SrCuSi (space group P2₁3) by DFT (r2SCAN) → cell volume (Z = 4) 265.0 Å³, volume per atom 22.08 Å³
BaPtS₆ (space group P1̄) by MS0 → volume of the unit cell (8 atoms) 242.5 Å³